First-principles data

Crystal; Symmetry; Functional; Remark; Total spin moment [μB per formula unit]
Mo2MnB2; P4/mbm, no. 127; r2SCAN meta-GGA; -; 0.00
Tm2Pd2In; P4/mbm, no. 127; r2SCAN+SOC; other calculations of this phase find no net moment; 3.17
Mn3Au11; C2/m, no. 12; r2SCAN meta-GGA; -; 0.00
Fe9Mo3Co2; Amm2; r2SCAN meta-GGA; "doubtful; another spin order may be lower"; 25.21
TaWFe2Co8; P-4m2, no. 115; r2SCAN meta-GGA; another spin order may be lower; 16.89
Cu16Cd7PdO32; I-4, no. 82; r2SCAN+U; the magnetic order is undecided; 0.39
β-zirconium monosilicide; Cmcm, no. 63; r2SCAN meta-GGA; -; 0.00
zinc sulfate; I-4, no. 82; HSE06 hybrid DFT; -; 0.00
Sr3CoRhO6; C2/c, no. 15; r2SCAN+U; -; 4.00
CsNpV2O8; C2/m; r2SCAN meta-GGA; -; 2.00
Cu24Al7Te; Pm-3m, no. 221; r2SCAN meta-GGA; -; 0.00
Ca2CoWO6; P21/c; r2SCAN+U; -; 0.00
α-domeykite (tricopper arsenide); -; DFT (PBEsol); -; 0.00
Na2MnSnS4; I-4, no. 82; HSE06 hybrid DFT; -; 0.00
Li2CaSn; P6_3mc, no. 186; HSE06 hybrid DFT; -; 0.00
CoCu2Ni2; I4mm, no. 107; DFT (PBEsol); another spin order may be lower; 2.28
La3ZnAlS7; P63; r2SCAN+rVV10; -; 0.00
RbVSe2; I-4m2, no. 119; HSE06 hybrid DFT; another spin order may be lower; 2.0
Dy2SeS2; P-3m1; r2SCAN meta-GGA; 4f moments left out; 0.00
MoGaO4; I41md; MS-PBEl; other calculations of this phase find no net moment; 1.00
LuAg3Te3; R-3, no. 148; r2SCAN+rVV10; -; 0.00
Li9Ca2MgOF13; I4/mmm, no. 139; r2SCAN meta-GGA; -; 0.00
Na3MoN3; C2/m, no. 12; r2SCAN meta-GGA; -; 0.00
Li2Tl3VF9; Pmc2_1, no. 26; PBE+U; another spin order may be lower; 1.01